DFT results

Crystal, Symmetry, Functional, Remark, Result
KCr5Se8, "C2/m, No. 12", r2SCAN, -, band gap pressure coefficient -43.1 meV/GPa; calculated volume deformation potential of the band gap a_V 2.14 eV; calculated volume deformation potential of the minimum direct band gap 1.01 eV; logarithmic derivative of the magnetic moment with respect to volume 0.39; hydrostatic bulk modulus 49.7 GPa
Ce(H2PO2)3·H2O, "P-1, No. 2", r2SCAN+rVV10, -, band gap pressure coefficient -5.5 meV/GPa; calculated volume deformation potential of the band gap a_V 0.14 eV; calculated volume deformation potential of the minimum direct band gap 0.13 eV; logarithmic derivative of the magnetic moment with respect to volume 0.00; hydrostatic bulk modulus 25.8 GPa
Ba2AlV2F11, "P32, No. 145", r2SCAN+U, -, band gap pressure coefficient 23.1 meV/GPa; calculated volume deformation potential of the band gap a_V -1.25 eV; calculated volume deformation potential of the minimum direct band gap -2.41 eV; logarithmic derivative of the magnetic moment with respect to volume 0.08; hydrostatic bulk modulus 53.9 GPa
Mn3SnO8, "P63mc, No. 186", r2SCAN+U, -, band gap pressure coefficient 29.0 meV/GPa; calculated volume deformation potential of the band gap a_V -4.12 eV; calculated volume deformation potential of the minimum direct band gap -4.72 eV; logarithmic derivative of the magnetic moment with respect to volume 0.44; hydrostatic bulk modulus 142 GPa
C24H24N6O8S2Zn, "P-1, No. 2", r2SCAN+rVV10, -, band gap pressure coefficient -91.2 meV/GPa; calculated volume deformation potential of the band gap a_V 1.94 eV; calculated volume deformation potential of the minimum direct band gap 1.21 eV; hydrostatic bulk modulus 21.3 GPa
Ba2MgGe2O7, "P-421m, No. 113", r2SCAN, -, band gap pressure coefficient 49.9 meV/GPa; calculated volume deformation potential of the band gap a_V -4.04 eV; calculated volume deformation potential of the minimum direct band gap -4.46 eV; hydrostatic bulk modulus 80.9 GPa
Sr(NH2)2, "P21/c, No. 14", r2SCAN, -, band gap pressure coefficient 60.2 meV/GPa; calculated volume deformation potential of the band gap a_V -1.54 eV; calculated volume deformation potential of the minimum direct band gap -2.15 eV; hydrostatic bulk modulus 25.5 GPa
SrAuF6, C2/m, r2SCAN, -, band gap pressure coefficient -36.4 meV/GPa; calculated volume deformation potential of the band gap a_V 1.60 eV; calculated volume deformation potential of the minimum direct band gap 1.45 eV; logarithmic derivative of the magnetic moment with respect to volume 0.16; hydrostatic bulk modulus 43.9 GPa
C14H12ClN5, P-1, r2SCAN+rVV10, -, band gap pressure coefficient -73.2 meV/GPa; calculated volume deformation potential of the band gap a_V 0.86 eV; calculated volume deformation potential of the minimum direct band gap 0.72 eV; hydrostatic bulk modulus 11.7 GPa
C12H18O4, "Cc, No. 9", r2SCAN+rVV10, -, band gap pressure coefficient -59.3 meV/GPa; calculated volume deformation potential of the band gap a_V 0.74 eV; calculated volume deformation potential of the minimum direct band gap 0.74 eV; hydrostatic bulk modulus 12.4 GPa
C3H6KNO5, "P21/c, No. 14", r2SCAN+rVV10, -, band gap pressure coefficient -51.0 meV/GPa; calculated volume deformation potential of the band gap a_V 1.27 eV; calculated volume deformation potential of the minimum direct band gap 1.19 eV; hydrostatic bulk modulus 24.9 GPa
KLi4AlO4, "P21/c, No. 14", r2SCAN, -, band gap pressure coefficient 119 meV/GPa; calculated volume deformation potential of the band gap a_V -7.82 eV; calculated volume deformation potential of the minimum direct band gap -7.82 eV; hydrostatic bulk modulus 65.6 GPa
MnMo2Se4S2, Cc, r2SCAN+rVV10, -, band gap pressure coefficient -36.2 meV/GPa; calculated volume deformation potential of the band gap a_V 1.31 eV; calculated volume deformation potential of the minimum direct band gap 1.91 eV; logarithmic derivative of the magnetic moment with respect to volume 0.38; hydrostatic bulk modulus 36.2 GPa
KH4C2PO6, "P21, No. 4", r2SCAN, -, band gap pressure coefficient 84.1 meV/GPa; calculated volume deformation potential of the band gap a_V -1.44 eV; calculated volume deformation potential of the minimum direct band gap -1.29 eV; hydrostatic bulk modulus 17.1 GPa
C13H9AgN4O3, "Cc, No. 9", r2SCAN+rVV10, -, band gap pressure coefficient -46.6 meV/GPa; calculated volume deformation potential of the band gap a_V 0.76 eV; calculated volume deformation potential of the minimum direct band gap 0.61 eV; hydrostatic bulk modulus 16.2 GPa
C22H42, P-1, r2SCAN+rVV10, -, band gap pressure coefficient -7.9 meV/GPa; calculated volume deformation potential of the band gap a_V 0.08 eV; calculated volume deformation potential of the minimum direct band gap -0.03 eV; hydrostatic bulk modulus 10.2 GPa
Cs8Fe2O7, "P21/c, No. 14", r2SCAN+U, -, band gap pressure coefficient 142 meV/GPa; calculated volume deformation potential of the band gap a_V -4.40 eV; calculated volume deformation potential of the minimum direct band gap -4.64 eV; logarithmic derivative of the magnetic moment with respect to volume 0.04; hydrostatic bulk modulus 31.1 GPa
MgSnSb2, "I-42d, No. 122", r2SCAN+rVV10, -, band gap pressure coefficient 113 meV/GPa; calculated volume deformation potential of the band gap a_V -4.78 eV; calculated volume deformation potential of the minimum direct band gap -4.78 eV; hydrostatic bulk modulus 42.2 GPa
Ba3SrTa2O9, "P63/m, No. 176", r2SCAN, -, band gap pressure coefficient -10.9 meV/GPa; calculated volume deformation potential of the band gap a_V 0.97 eV; calculated volume deformation potential of the minimum direct band gap 0.34 eV; hydrostatic bulk modulus 89.1 GPa
CaEr2S4, Pnma, r2SCAN, 4f levels left out, band gap pressure coefficient -47.8 meV/GPa; calculated volume deformation potential of the band gap a_V 3.34 eV; calculated volume deformation potential of the minimum direct band gap 3.34 eV; hydrostatic bulk modulus 69.7 GPa
C8H7Cl2N3S, "P-1, No. 2", r2SCAN+rVV10, -, band gap pressure coefficient -206 meV/GPa; calculated volume deformation potential of the band gap a_V 2.29 eV; calculated volume deformation potential of the minimum direct band gap 1.64 eV; hydrostatic bulk modulus 11.1 GPa
MgMn2(BO3)2, "R-3, No. 148", r2SCAN+U, -, band gap pressure coefficient 25.2 meV/GPa; calculated volume deformation potential of the band gap a_V -3.31 eV; calculated volume deformation potential of the minimum direct band gap -2.73 eV; logarithmic derivative of the magnetic moment with respect to volume 0.10; hydrostatic bulk modulus 131 GPa
FeZr6Cl14, "Cmce, No. 64", r2SCAN+rVV10, -, band gap pressure coefficient -32.2 meV/GPa; calculated volume deformation potential of the band gap a_V 0.79 eV; calculated volume deformation potential of the minimum direct band gap 0.66 eV; hydrostatic bulk modulus 24.6 GPa
C8H6Br4, "P-1, No. 2", r2SCAN+rVV10, -, band gap pressure coefficient -162 meV/GPa; calculated volume deformation potential of the band gap a_V 1.77 eV; calculated volume deformation potential of the minimum direct band gap 1.20 eV; hydrostatic bulk modulus 11.0 GPa